Simulation summary

With optPBE-vdW, we obtain for SrCaPtAg in C2 a unit cell volume (Z = 2) of 215.6 Å³ and a volume per atom of 26.95 Å³.